Calculated properties

orthorhombic strontium pyroniobate in Cmcm, no. 63, p-type conduction; r2SCAN + SOC; Seebeck coefficient at 600 K and a carrier concentration of 1e+18 cm⁻³ 777 uV/K; Seebeck coefficient at 600 K and a carrier concentration of 1e+19 cm⁻³ 578 uV/K; Seebeck coefficient at 600 K and a carrier concentration of 1e+20 cm⁻³ 380 uV/K; Seebeck coefficient at 600 K and a carrier concentration of 1e+21 cm⁻³ 185 uV/K
orthorhombic CuNbS3 in Pnma, no. 62, substitutional Cl impurity at the S site (ClS), 4c site (0.42, 0.25, 0.1), most favorable growth conditions for this defect; r2SCAN with HSE06 band edges (remark: further charges may be stable); E_f(q = +1, EF = E_VBM) -0.25 eV
CsLaZnTe3 in Cmcm; r2SCAN meta-GGA; magnetic moment 0.00 μB/atom
monoclinic V2MnPd6 (001) surface in C2/m, no. 12, 7.7 Å thick; LDA (VWN) (remark: doubtful: it includes the strain energy of another functional's geometry); surface energy per unit area 2.39 J m⁻²
tetragonal HfPd9Bi2 in P4/mmm, no. 123; r2SCAN meta-GGA; ⟨V_Bader⟩(Hf) 12.4 Å³; ⟨V_Bader⟩(Pd) 16.8 Å³; ⟨V_Bader⟩(Bi) 19.1 Å³
Cmcm VB(010) on I4/mmm Rb2CaH4(001); r2SCAN+rVV10 (remark: this method failed a lab check: work of separation); ideal work of separation (W_sep) 0.79 J m⁻²
orthorhombic YMoB4 in Pbam, no. 55; r2SCAN meta-GGA; Δa/a (%) per 1% ΔV/V 0.32; Δb/b (%) per 1% ΔV/V 0.32; axial strain εc (%) at a volume strain of 1% 0.36
cubic AuAl in Pm-3m, no. 221; HSE06 hybrid DFT (remark: without LO-TO splitting); highest phonon wavenumber at q = 0 (without LO–TO splitting) 154 cm-1
tetragonal ordered Nb2W2.5Mo0.5 in P4/mmm, no. 123; r2SCAN meta-GGA; bandgap calculated with spin–orbit coupling (SOC) 0.00 eV
tetragonal KBa4O5 (100) surface in I4/m, no. 87; r2SCAN+rVV10; surface energy per unit area 0.54 J m⁻²
tetragonal Ba2Ca2As2O in I4/mmm, no. 139; PET-OMAD-S (machine-learned potential); average volume per atom 26.1 Å^3/atom
monoclinic MnPd3Sn in C2/c, no. 15; r2SCAN meta-GGA; modulus of the Mn atomic spin moment with SO coupling 4.16 Bohr magnetons
cubic V3Ge(100) on top of cubic V3Sb(100); r2SCAN+rVV10; ideal work of separation (W_sep) 5.47 J m⁻²; closest atomic contact across the interface 2.34 Å; contact potential difference V_CPD 0.771 eV
amorphous Ge44In11Se27Te18; r2SCAN+rVV10 (remark: a learned potential made the glass; its conductivities tend to be high); Cahill-Pohl minimum thermal conductivity at 300 K 0.36 W/(m·K); glass-limit thermal conductivity from Cahill's formula for T ≫ ΘD 0.37 W/(m·K); compressional wave velocity 2.92 km/s; transverse sound velocity vt 1.60 km/s
tetragonal Ti2Cr in I4/mmm, no. 139; DFT-LDA; N(E) within ~0.2 eV of EF 1.709 states/eV per atom; average vF 2.512 10⁵ m/s
Ca2NiZn in Amm2; r2SCAN meta-GGA; electric field gradient Vzz at Ni 1.32 ×10²¹ V/m²; EFG asymmetry parameter η at the Ni site 0.42; magnitude of the Ni quadrupole coupling constant 5.18 MHz; highest-frequency Ni NQR line 2.67 MHz; electric field gradient Vzz at Zn -5.25 ×10²¹ V/m²; EFG asymmetry parameter η at the Zn site 0.69